DFT results

Ba2GaO3 (space group Pc)
functional: PET-MAD, harmonic, at constant volume, on a structure that the potential relaxed and DFT didn't
lattice specific heat C_v at 298 K (harmonic phonons, ML potential): 130.2 J/(mol K)

Zr3SiO8 (space group I-42m)
functional: a learned potential, harmonic, at constant volume, without any electrons' part, on a structure that the potential relaxed and DFT didn't
lattice specific heat C_v at 298 K (harmonic phonons, ML potential): 208 J/(mol K)